Computed values

1. Cs3PmTm2Te6 (cesium promethium thulium telluride) (space group C2/m): r²SCAN+rVV10 nearest neighbours (Tm–Te) 3.07 Å, nearest neighbours (Pm–Te) 3.15 Å, nearest neighbours (Cs–Te) 3.73 Å
2. Ba-Pt-Au-In compound Ba2PtAu3In4 (space group P-4m2): r2SCAN interband ε2 (3 eV) 5.6, interband ε2 (5 eV) 5.7